First-principles data

Na2HgPuO6 [Pnnm, No. 58] / r2SCAN / states at Fermi level with spin-orbit coupling: 0.42 per eV per atom